Calculated properties

Calculations on ZrRuIrGa (F-43m) (calculated at 600 K) with r2SCAN yield a median phonon mean free path for heat conduction of 16 nm, a κ-weighted median phonon speed of 2.5 km s⁻¹ and a median lifetime of heat-carrying phonons of 6.1 ps.
With r2SCAN, we obtain for Li3BO3 (P21/c) (at 600 K) a median phonon mean free path for heat conduction of 12 nm, a κ-weighted median phonon speed of 4.1 km s⁻¹ and a median lifetime of heat-carrying phonons of 2.6 ps.
With r2SCAN+rVV10, we obtain for Cs3Re3S4I4 (Fm-3m) (at 300 K) a median phonon mean free path for heat conduction of 13 nm, a κ-weighted median phonon speed of 1.0 km s⁻¹ and a median lifetime of heat-carrying phonons of 12 ps.
With r2SCAN+rVV10, we obtain for Cu2HgGeTe2Se2 (C2) (calculated at 300 K) a median phonon mean free path for heat conduction of 51 nm, a κ-weighted median phonon speed of 1.7 km s⁻¹ and a median lifetime of heat-carrying phonons of 32 ps.
Calculations on InSe (Pnnm) (at 600 K) with r2SCAN+rVV10 yield a median phonon mean free path for heat conduction of 24 nm, a κ-weighted median phonon speed of 1.8 km s⁻¹ and a median lifetime of heat-carrying phonons of 13 ps.
With r2SCAN+U, we obtain for NiCrO(PO4) (C2/c) (calculated at 600 K) a median phonon mean free path for heat conduction of 17 nm, a κ-weighted median phonon speed of 4.0 km s⁻¹ and a median lifetime of heat-carrying phonons of 4.5 ps.
With r2SCAN+rVV10, we obtain for BaZnGeSe4 (Ama2) (calculated at 600 K) a median phonon mean free path for heat conduction of 17 nm, a κ-weighted median phonon speed of 1.7 km s⁻¹ and a median lifetime of heat-carrying phonons of 9.0 ps.
With r2SCAN, we obtain for Ba2InNbO6 (Fm-3m) (at 600 K) a median phonon mean free path for heat conduction of 4.0 nm, a κ-weighted median phonon speed of 3.1 km s⁻¹ and a median lifetime of heat-carrying phonons of 2.0 ps.
With r2SCAN, we obtain for layered hexagonal MgMoN2 (calculated at 300 K) a median phonon mean free path for heat conduction of 84 nm, a κ-weighted median phonon speed of 5.0 km s⁻¹ and a median lifetime of heat-carrying phonons of 17 ps.
With r2SCAN+U, we obtain for AgNi2CoF8 (Cmmm) (calculated at 300 K) a median phonon mean free path for heat conduction of 7.8 nm, a κ-weighted median phonon speed of 2.5 km s⁻¹ and a median lifetime of heat-carrying phonons of 3.4 ps.
With r2SCAN+U, we obtain for infinite-layer SrFeO2 (P4/mmm) (calculated at 600 K) a median phonon mean free path for heat conduction of 3.8 nm, a κ-weighted median phonon speed of 3.3 km s⁻¹ and a median lifetime of heat-carrying phonons of 1.5 ps.
With r2SCAN+rVV10, we obtain for SnGeSe4 (P-42c) (at 600 K) a median phonon mean free path for heat conduction of 10 nm, a κ-weighted median phonon speed of 1.5 km s⁻¹ and a median lifetime of heat-carrying phonons of 5.8 ps.
With r2SCAN, we obtain for Cu2CdGeSeS3 (Cm) (at 300 K) a median phonon mean free path for heat conduction of 130 nm, a κ-weighted median phonon speed of 2.3 km s⁻¹ and a median lifetime of heat-carrying phonons of 53 ps.
Calculations on Cd3BeSe4 (P-43m) (calculated at 300 K) with r2SCAN+rVV10 yield a median phonon mean free path for heat conduction of 62 nm, a κ-weighted median phonon speed of 1.7 km s⁻¹ and a median lifetime of heat-carrying phonons of 33 ps.
Calculations on MgRuSbO6 (P4_2nm) (calculated at 600 K) with r2SCAN yield a median phonon mean free path for heat conduction of 39 nm, a κ-weighted median phonon speed of 3.9 km s⁻¹ and a median lifetime of heat-carrying phonons of 9.4 ps.
Calculations on A15 Ta3Sn (calculated at 600 K) with r2SCAN yield a median phonon mean free path for heat conduction of 5.8 nm, a κ-weighted median phonon speed of 2.0 km s⁻¹ and a median lifetime of heat-carrying phonons of 2.7 ps.